Computed values

Compound	Symmetry	Functional	Energy above hull [meV/atom]	Cohesive energy [eV/atom]	States at Fermi level [per eV per atom]	Unenhanced Sommerfeld coefficient [mJ/(mol K²)]	Density [g/cm³]
LaY2Ga6	P6/mmm	r²SCAN	11	4.02	0.39	8.19	6.20